DFT results

With HSE06 with spin–orbit coupling, we obtain for conduction electrons in triclinic strontium lithium aluminum nitride (space group P-1) a highest power factor over relaxation time (300 K) of 8.8 ×10¹⁰ W/(m K² s), a highest power factor over relaxation time (600 K) of 26 ×10¹⁰ W/(m K² s) and a highest power factor over relaxation time (900 K) of 41 ×10¹⁰ W/(m K² s).
With r2SCAN with spin–orbit coupling, we obtain for p-type carriers in orthorhombic ZnBeS2 (space group Pmn2_1) a highest power factor over relaxation time (300 K) of 9.3 ×10¹⁰ W/(m K² s), a highest power factor over relaxation time (600 K) of 19 ×10¹⁰ W/(m K² s) and a highest power factor over relaxation time (900 K) of 39 ×10¹⁰ W/(m K² s).
With r2SCAN with spin–orbit coupling, we obtain for electrons in YF3 (space group P63/m) a highest power factor over relaxation time (300 K) of 5.3 ×10¹⁰ W/(m K² s), a highest power factor over relaxation time (600 K) of 19 ×10¹⁰ W/(m K² s) and a highest power factor over relaxation time (900 K) of 33 ×10¹⁰ W/(m K² s).
With HSE06 with spin–orbit coupling, we obtain for p-type carriers in monoclinic HgZn2Se3 (space group Cc) a highest power factor over relaxation time (300 K) of 6.5 ×10¹⁰ W/(m K² s), a highest power factor over relaxation time (600 K) of 22 ×10¹⁰ W/(m K² s) and a highest power factor over relaxation time (900 K) of 42 ×10¹⁰ W/(m K² s).
With r2SCAN with spin–orbit coupling, we obtain for conduction electrons in tetragonal distrontium stannate (space group P4_2/ncm) a highest power factor over relaxation time (300 K) of 2.6 ×10¹⁰ W/(m K² s), a highest power factor over relaxation time (600 K) of 7.4 ×10¹⁰ W/(m K² s) and a highest power factor over relaxation time (900 K) of 13 ×10¹⁰ W/(m K² s).
Calculations on p-type carriers in orthorhombic Rb2Au3Tl (space group Pmma) with HSE06 with spin–orbit coupling yield a highest power factor over relaxation time (300 K) of 0.13 ×10¹⁰ W/(m K² s), a highest power factor over relaxation time (600 K) of 0.31 ×10¹⁰ W/(m K² s) and a highest power factor over relaxation time (900 K) of 0.77 ×10¹⁰ W/(m K² s).
Calculations on conduction electrons in orthorhombic Ba2PO3N (space group Pnma) with HSE06 with spin–orbit coupling yield a highest power factor over relaxation time (300 K) of 11 ×10¹⁰ W/(m K² s), a highest power factor over relaxation time (600 K) of 26 ×10¹⁰ W/(m K² s) and a highest power factor over relaxation time (900 K) of 38 ×10¹⁰ W/(m K² s).
Calculations on p-type carriers in vacancy-ordered double perovskite Cs2PdI6 with r2SCAN with spin–orbit coupling (remark: The undoped crystal's own electrons and holes change the coefficient by 10 μV/K or more up to 10²⁰ per cm³ at 300 K, up to 10²⁰ at 600 K and up to 10²¹ at 900 K, and the second set's often at heavier doping and lower temperature too. Those values, of which some even have their sign reversed, hang on the gap, and on giving electrons and holes the same relaxation time. r2SCAN usually makes a gap too narrow. HSE06 gives these bands a gap of 0.40 eV) yield a highest power factor over relaxation time (300 K) of 17 ×10¹⁰ W/(m K² s), a highest power factor over relaxation time (600 K) of 38 ×10¹⁰ W/(m K² s) and a highest power factor over relaxation time (900 K) of 35 ×10¹⁰ W/(m K² s).
Calculations on p-type carriers in cubic AgIn5S8 with r2SCAN with spin–orbit coupling (remark: The undoped crystal's own electrons and holes change the coefficient by 10 μV/K or more up to 10¹⁹ per cm³ at 600 K and up to 10²⁰ at 900 K, and the second set's often at heavier doping and lower temperature too. Those values, of which some even have their sign reversed, hang on the gap, and on giving electrons and holes the same relaxation time. r2SCAN usually makes a gap too narrow. HSE06 gives these bands a gap of 0.95 eV) yield a highest power factor over relaxation time (300 K) of 36 ×10¹⁰ W/(m K² s), a highest power factor over relaxation time (600 K) of 46 ×10¹⁰ W/(m K² s) and a highest power factor over relaxation time (900 K) of 48 ×10¹⁰ W/(m K² s).
With r2SCAN with spin–orbit coupling, we obtain for conduction electrons in tetragonal Ag2CdSnTe4 (space group I-42m) (remark: The undoped crystal's own electrons and holes change the coefficient by 10 μV/K or more up to 10¹⁸ per cm³ at 300 K, up to 10¹⁹ at 600 K and up to 10¹⁹ at 900 K, and the second set's often at heavier doping and lower temperature too. Those values hang on the gap, and on giving electrons and holes the same relaxation time. r2SCAN usually makes a gap too narrow. HSE06 gives these bands a gap of 0.38 eV) a highest power factor over relaxation time (300 K) of 3.8 ×10¹⁰ W/(m K² s), a highest power factor over relaxation time (600 K) of 12 ×10¹⁰ W/(m K² s) and a highest power factor over relaxation time (900 K) of 20 ×10¹⁰ W/(m K² s).
With HSE06 with spin–orbit coupling, we obtain for electrons in Ca2Ti2SnO8 (space group C2/m) a highest power factor over relaxation time (300 K) of 15 ×10¹⁰ W/(m K² s), a highest power factor over relaxation time (600 K) of 23 ×10¹⁰ W/(m K² s) and a highest power factor over relaxation time (900 K) of 25 ×10¹⁰ W/(m K² s).
With HSE06 with spin–orbit coupling, we obtain for electrons in Al4As2O9 (space group Pbam) a highest power factor over relaxation time (300 K) of 4.1 ×10¹⁰ W/(m K² s), a highest power factor over relaxation time (600 K) of 11 ×10¹⁰ W/(m K² s) and a highest power factor over relaxation time (900 K) of 20 ×10¹⁰ W/(m K² s).